Task: estimate the HSE06 hybrid DFT result for PmScNpO6 in P-31c (remark: 4f levels left out).
Answer: calculated band gap 3.89 eV

Task: estimate the r²SCAN shifted to the HSE06 gap result for cubic Cs<sub>2</sub>ZnPdF<sub>6</sub> in Fm-3m, #225.
Answer: onset of direct absorption at 10 per μm 4.00 eV, direct absorption at 589 nm 0.00 per μm and efficiency of an ideal solar cell 0.5 μm thick by direct absorption 0.6 %

Q: What does r2SCAN meta-GGA give for tetragonal MgZnSe<sub>2</sub> in P-4m2, #115 (under 2 GPa)?
A: The lattice constant a is 4.050 Å, the lattice constant c is 5.769 Å, the density is 4.346 g/cm³, the mean distance to the nearest neighbour is 2.467 Å, the shortest distance from Zn to its first shell of neighbours is 2.447 Å and the longest distance from Zn to its first shell of neighbours is 2.447 Å.

Task: estimate the r²SCAN+rVV10 result for tetragonal FrLiMnS<sub>2</sub> in I-4m2, #119.
Answer: hole mass (in the ab plane) 1.5 m_e and hole mass (along c) 1.4 m_e

Q: What does r²SCAN+rVV10 give for CuI (110) [F-43m] grown on AlInAs<sub>2</sub> (100) [P-4m2] [zincblende (110)] (remark: not checked against measurements)?
A: The valence offset (film less substrate) is 0.29 eV and the conduction offset (film less substrate) is 0.69 eV.

Q: What does r2SCAN meta-GGA give for trigonal Sc<sub>3</sub>Cu<sub>8</sub>Ag in P3m1, #156?
A: The field gradient Vzz (Ag) is 1.51 ×10²¹ V/m² and the field gradient's asymmetry (Ag) is 0.00.

Task: estimate the r²SCAN+rVV10 with HSE06 band edges result for Pm-3m BaSnO3(110) on Pnma La2TiO5(100).
Answer: valence offset (film less substrate) 0.176 eV and conduction offset (film less substrate) -2.33 eV

Q: What does r²SCAN+rVV10 give for monoclinic CuGaTeSe in Cc, #9?
A: The rms displacement along one axis at 0 K (Cu) is 0.052 Å, the rms displacement along one axis at 0 K (Ga) is 0.044 Å, the rms displacement along one axis at 0 K (Te) is 0.038 Å and the rms displacement along one axis at 0 K (Se) is 0.042 Å.

Task: estimate the r²SCAN+rVV10 with HSE06 band edges result for 1L PtSe<sub>2</sub>/Pt (111) (remark: this method failed a lab check: a barrier's change between two contacts, against spectra).
Answer: electron barrier 1.178 eV and hole barrier 0.563 eV

Task: estimate the r²SCAN+U result for monoclinic Rb<sub>3</sub>PuBr<sub>7</sub> in Cm, #8.
Answer: energy above hull 52 meV/atom and density 3.93 g/cm³

Task: estimate the HSE06, on the structure from r²SCAN+rVV10 result for monoclinic Sn<sub>2</sub>SiS<sub>4</sub> in P2<sub>1</sub>, #4.
Answer: electronic permittivity in HSE06 7.20

Task: estimate the r2SCAN meta-GGA result for hexagonal BaSn<sub>3</sub>O<sub>4</sub> in P-62c, #190.
Answer: shear modulus 23 GPa and Young's modulus 58 GPa

Q: What does HSE06 hybrid DFT give for orthorhombic NbReMo<sub>2</sub>Se<sub>8</sub> in Pmm2, #25?
A: The calculated band gap is 0.00 eV.

Task: estimate the r2SCAN meta-GGA result for cubic Ba<sub>2</sub>BiTeO<sub>6</sub> in Fm-3m, #225 (remark: metallic, and in good metals electrons carry most of the heat).
Answer: bulk over shear modulus 2.17, longitudinal sound speed 5.31 km/s, transverse sound speed 2.83 km/s, mean sound speed 3.17 km/s, Debye temperature 372 K and minimum lattice thermal conductivity 0.95 W/(m K)

Task: estimate the r²SCAN+rVV10 result for hexagonal gallium(II) sulfide (evaluated at temperature T = 300 K).
Answer: median free path (heat carriers) 150 nm, median speed (heat carriers) 2.6 km/s and median lifetime (heat carriers) 44 ps

Task: estimate the r2SCAN meta-GGA result for tetragonal V<sub>4</sub>Ru<sub>5</sub>Pd in P4/mmm, #123.
Answer: resistivity times mean free path along worst axis 41.8 ×10⁻¹⁶ Ω m² and spin polarisation of current 4 %

Task: estimate the r²SCAN+SOC result for orthorhombic LaCrB4 in Pbam.
Answer: orbital moments (spins along a, Cr) -0.022 μB and orbital moments (spins along b, Cr) -0.022 μB

Q: What does r2SCAN meta-GGA give for tetragonal MgAu<sub>2</sub>Zn in P4/mmm, #123?
A: The quadrupole coupling size (Zn) is 1.42 MHz and the highest NQR line (Zn) is 0.426 MHz.

Task: estimate the r²SCAN+rVV10 result for monoclinic Rb<sub>2</sub>KLaBr<sub>6</sub> in P2<sub>1</sub>/c, #14.
Answer: nearest neighbours (La–Br) 2.93 Å, nearest neighbours (K–Br) 3.17 Å and nearest neighbours (Rb–Br) 3.39 Å

Task: estimate the DFT (PBEsol) result for hexagonal NaLuTe<sub>2</sub> in P6<sub>3</sub>/mmc, #194.
Answer: calculated smallest direct gap 1.855 eV

Task: estimate the r2SCAN meta-GGA result for LuBiO4 in C2/c (on the lattice of ScBiO4).
Answer: lowest optical phonon at the zone centre (negative if imaginary) 91.38 cm⁻¹

Task: estimate the HSE06 hybrid DFT result for trigonal In<sub>3</sub>GaPAs<sub>3</sub> in P3m1, #156.
Answer: calculated smallest direct gap 0.516 eV

Q: What does r2SCAN meta-GGA give for ScFe2Si2 in Pbcm?
A: The energy above hull is 0.0 meV/atom, the cohesive energy is 5.11 eV/atom and the density is 5.37 g/cm³.

Task: estimate the r2SCAN meta-GGA result for trigonal Ti<sub>9</sub>C<sub>4</sub>O<sub>2</sub> in P-3c1, #165.
Answer: calculated band gap 0.00 eV